Computed values

Within HSE, PtN2 [Pa-3] is found to have a calculated band gap of 2.66 eV. Within r2SCANh, BaBi<sub>2</sub>O<sub>6</sub> [Pmma, no. 51] is found to have a calculated band gap of 0.19 eV. In the lab, BaBi2O6 (P-31m) shows an optical gap of 1.93 eV (diffuse reflectance). LiBaGaAs2 [C2/m] was studied in HSE, where its calculated band gap equals 0.83 eV. Nb2NiPtGe2 [P21/c] (2 + 2 superlattice) was studied in GGA-PBEsol, where its calculated band gap equals 0.00 eV. Within WC, SrCaPt<sub>2</sub>Cd [Imm2, no. 44] is found to have a calculated band gap of 0.00 eV. Within HSE, Sr2RuCuSi2 [P-4m2] is found to have a calculated band gap of 0.00 eV. GdMo<sub>4</sub>C<sub>4</sub> [I4/m, no. 87] was studied in r²SCAN, where its calculated band gap equals 0.00 eV. NaGdCu2F8 [I422] was studied in r2SCAN+U, where its calculated band gap equals 3.46 eV. Li<sub>2</sub>HgSnSe<sub>4</sub> [I-42m, no. 121] was studied in HSE, where its calculated band gap equals 1.75 eV. As measured, Li2HgSnSe4 (Pmn21) has a band gap of 1.93 eV (single crystal). Within r2SCANh, BaErAgS<sub>3</sub> [C2/m, no. 12] (remark: 4f levels left out) is found to have a calculated band gap of 1.84 eV. Within HSE, the (100) face of LaRhPdSi<sub>2</sub> [I-4m2, no. 119] (t<sub>film</sub> = 8.3 Å) is found to have a calculated band gap of 0.00 eV. Within r²SCAN, Ca<sub>5</sub>RhAg<sub>4</sub> [P4/mmm, no. 123] is found to have a calculated band gap of 0.00 eV.